| Crystal | Space group | Case | Method | Remark | Result |
|---|---|---|---|---|---|
| triclinic C6H11I3N2 | P-1, triclinic | - | r²SCAN+rVV10 | - | electron mass (along b) 0.14 m_e |
| trigonal SrAgRhF6 | P312, trigonal | - | r²SCAN + spin-orbit coupling | - | r2SCAN gap with the coupling 2.44 eV |
| P63/mmc WSe2(0001) on R-3m AgScO2(0001) | - | - | r²SCAN+rVV10 | - | work of separation 0.922 J/m²; shortest distance across 2.47 Å; interface dipole 0.0858 eV |
| tetragonal Cu2MoSe4 | P-42m, tetragonal | Sm substituting for Cu | r²SCAN+rVV10 with HSE06 band edges | further charges may be stable | zero phonon line (electron capture at charge +2) 0.93 eV; relaxation energy (electron capture at charge +2) 0.22 eV; mean phonon energy (electron capture at charge +2) 13 meV; lower bound on the Huang Rhys factor (electron capture at charge +2) 16.5; classical barrier to nonradiative capture (electron capture at charge +2) 0.59 eV; emission peak if radiative (electron capture at charge +2) 0.71 eV |